Computed values

When Sn2GeSiTe8 in Pmmm is calculated with r²SCAN, the cell volume is 392.4 Å³ and the number of atoms in the cell is 12.
We ran GGA-PBEsol on Ta2WReP4 (tantalum tungsten rhenium phosphide) in P-6m2 and found that its cell volume (8 atoms) is 117.5 Å³.
We ran r²SCAN+D3(BJ) on InSbS3 in C2/m and found that its cell volume V (20 atoms) is 462.5 Å³.
When the Sr-Mg-Cu-Ga compound SrMg2CuGa in I4mm is calculated with r²SCAN, the unit cell volume is 231.4 Å³ and the number of formula units Z is 2.
We ran HSE on LaNi in Cmcm and found that its unit cell volume is 182.9 Å³ and its number of formula units Z is 4.
We ran HSE on Lu3Al5O12 (lutetium aluminum oxide) in Ia-3d and found that its unit-cell volume is 1688 Å³, its number of formula units Z is 8 and its volume per atom is 10.55 Å³.
We ran rev-vdW-DF2 on PbSi4C7 in Amm2 and found that its cell volume (24 atoms) is 352.7 Å³.
When BTe in P-3m1 is calculated with rVV10, the unit cell volume is 86.01 Å³ and the number of atoms in the cell is 4.
We ran GGA-PBEsol on Ta2W3Ru4 in P-3m1 and found that its unit cell volume is 137.6 Å³ and its number of atoms in the cell is 9.
When ZrPdGe2 (zirconium palladium germanide) in P4/nmm is calculated with GGA-PBEsol, the volume of the conventional unit cell (Z = 2) is 135.1 Å³.
We ran rMS-RPBEl on Sc3SnO2 in P63/mmc and found that its unit cell volume is 181.1 Å³ and its number of atoms in the cell is 12.
We ran r²SCAN on NaCu2VO4 (sodium copper vanadium oxide) in C2/c and found that its unit cell volume (Z = 4) is 416.6 Å³.